Electrons as charge carriers in Pb3SnTe4 (space group No. 221) was studied in HSE06+SOC, where its absolute Seebeck coefficient S(T = 300 K) at doping level N = 1e+18 cm⁻³ equals -3 μV K⁻¹, its absolute Seebeck coefficient S(T = 300 K) at doping level N = 1e+19 cm⁻³ equals -61 μV K⁻¹ and its absolute Seebeck coefficient S(T = 300 K) at doping level N = 1e+20 cm⁻³ equals -46 μV K⁻¹. Within r2SCAN with HSE06 band edges, the O_S defect in platinum(II) sulfide (space group No. 84) (in the growth that favours it most) is found to have an E_f(q = 0, EF = E_VBM) of 0.90 eV.